{"compound": "cubic germanium monoselenide", "method": "r2SCAN+rVV10", "volume of the conventional unit cell [Å³]": 175.4, "number of atoms in the cell": 8}
{"compound": "Au2MnSn", "space_group": "Fm-3m", "method": "GGA-PBE", "cell volume V [Å³]": 303.8, "number of atoms in the cell": 16}
{"compound": "Ba3SrZn3H14", "space_group": "P31m", "method": "GGA-PBEsol", "cell volume V [Å³]": 275.2, "number of formula units Z": 1}
{"compound": "EuH2S2", "space_group": "R-3m", "method": "r2SCAN+rVV10", "cell volume V (hexagonal axes) [Å³]": 275.1, "number of formula units Z": 3}